According to r2SCAN meta-GGA, the (0001) surface of LiTaO2 in P63/mmc (remark: with the H2O split) has an energy change upon H2O adsorption on a metal or metalloid ion of -1.02 eV and a relative energy of adsorption ΔE_ad(H2O) − ΔE_ad(NH3) at a surface metal or metalloid ion of -0.41 eV.